Calculations on Zn2Cr3O8 (P-1) with r2SCAN+U yield a CBM effective mass of 3.70 mₑ.
Calculations on Rb2Al2BiAsH2 (#6) (-2.4% uniaxial strain along [010]) with LAK yield a calculated E_g (direct) of 1.715 eV.
With DFT-r2SCAN, we obtain for CoPt4Zn (P4/mmm) (remark: metallic, and in good metals electrons carry most of the heat) a ratio of bulk modulus to shear modulus of 2.75, a longitudinal wave speed c_L of 4.43 km s⁻¹, a S-wave velocity V_S of 2.19 km s⁻¹, a Debye sound velocity v_D of 2.46 km s⁻¹, a Debye temperature of 302 K and a minimum phonon thermal conductivity of 0.83 W/m-K.
With DFT-r2SCAN, we obtain for NaTlCdF6 (#102) a CBM effective mass of 0.59 mₑ.
With DFT-r2SCAN, we obtain for RbSe2IO8 (#12) a m_e*[010] of 0.30 mₑ, an electron effective mass at 15° from the normal to the bc plane of 2.0 mₑ and a m_e* (15° from [001]) of 20 mₑ.
Calculations on glassy Si–As–Te (8 at.% Si, 16 at.% As and 76 at.% Te) with DFT-HSE06 (remark: a learned potential made the glass) yield a calculated electronic band gap ignoring tail states of 1.353 eV.
With DFT-PBEsol, we obtain for TlNO3 (R3m) a K_0 of 18 GPa. In experiments on TlNO3 (Pnma), the bulk modulus is 23.5 GPa.
With DFT-r2SCAN, we obtain for Li14Cu2S9 (#147) a local magnetic moment on Cu of 0.39 Bohr magnetons.
Calculations on Ba3TiMoO8 (#160) with DFT-r2SCAN yield a pressure derivative of the band gap of 6.1 meV/GPa, a calculated derivative of the band gap with respect to ln V of -0.42 eV, a calculated change in the smallest direct energy gap per unit volumetric strain of -0.56 eV and an incompressibility K of 69.6 GPa.
With r2SCAN+U+rVV10 shifted to the HSE06 gap, we obtain for Rb3Na3CrBr8 (#12) a photon energy at which the direct absorption coefficient reaches 1 μm⁻¹ of 3.05 eV, a calculated optical absorption onset relative to E_g of 0.07 eV, a photon energy at which the direct absorption coefficient reaches 10 μm⁻¹ of 6.40 eV, a direct contribution to the absorption coefficient at 589 nm of 0.00 per μm and a η_max of an ideal 0.5 μm thick solar cell (direct transitions only) of 1.2 %.
With DFT-r2SCAN, we obtain for TlBa2YCu2O7 (#123) an atomic volume of 14.3 Å³ per atom.
With DFT-r2SCAN, we obtain for Ir3Ga2Al (#123) a lowest zone-centre optic mode frequency (negative when imaginary) of 69.77 cm-1.
With HSE06+D3, we obtain for B1 GaN a calculated bandgap of 2.15 eV. In the lab, GaN (P63mc) shows a band gap of 3.39 eV (bulk).
Calculations on K4LaNp3O12 (#229) with DFT-r2SCAN yield an atomic volume of 16.2 Å³ per atom.
Calculations on In5GaAlN7 (R3m) (-0.5% uniaxial strain along [0001]) with MS0 yield a CBM effective mass of 0.11 mₑ.
With r2SCAN+rVV10, we obtain for TlIn2NpI6 (#146) an atomization energy per atom of 2.98 eV per atom, a volumetric mass density of 5.23 g/cm3 and a formation energy with SOC of -0.802 eV per atom.